| compound | space group | system | theory | remark | defect formation energy at mid-gap [eV] |
|---|---|---|---|---|---|
| Y3CuO6 | P-1 | Mg on Y's site, site 2i at 0.39 0.47 0.73, in equilibrium with the phases into which the crystal would decompose | r2SCAN with HSE06 band edges | further charges may be stable | 1.40 |
| KTP-type KSnO(PO₄) | - | Sn self-interstitial (Snᵢ), in the growth that favours it most | r2SCAN with HSE06 band edges | further charges may be stable | 0.48 |
| Sb₂SeS₂ | Pnma | S vacancy (V(S)), site 4c at 0.36 0.25 0.77, in the growth that favours it most | r2SCAN+rVV10 with HSE06 band edges | By its imaginary polar vibration the perfect crystal would distort at 0 K, and these numbers are for the undistorted form | 0.44 |
| IrPTe | Pbca | Ge-on-P substitution (Ge(P)), in the growth that favours it most | r2SCAN with HSE06 band edges | - | 0.44 |
| InAlSb2 | R3m | Sb on In's site, in the growth that favours it most | r2SCAN+rVV10 with HSE06 band edges | - | 1.51 |
| CuNiSbS3 | P212121 | Cu on Ni's site, in the growth that favours it most | r2SCAN with HSE06 band edges | further charges may be stable | 0.41 |
| BaLa₂O₄ | Pnma | La self-interstitial (Laᵢ), in the growth that favours it most | r2SCAN with HSE06 band edges | further charges may be stable | 0.58 |
| orpiment (arsenious sulfide) | - | Ge-on-As substitution (Ge(As)), site 4e at 0.38 0.18 0.01, in the growth that favours it most | r2SCAN+rVV10 with HSE06 band edges | - | 0.89 |
| Zn2SeS | P3m1 | Al on Zn's site, site 1b at 1/3 2/3 0.48, in the growth that favours it most | r2SCAN with HSE06 band edges | - | -0.14 |
| LaS2 | Pnma | Se on S's site, site 4c at 0.1 0.25 0.66, in the growth that favours it most | r2SCAN with HSE06 band edges | - | 0.06 |
| chalcopyrite CuGaSe2 | I-42d | Mg on Cu's site, in the growth that favours it most | r2SCAN with HSE06 band edges | further charges may be stable | 0.41 |
| lithium niobate-type magnesium titanium trioxide | - | O vacancy (V(O)), in the growth that favours it most | r2SCAN with HSE06 band edges | further charges may be stable | -0.34 |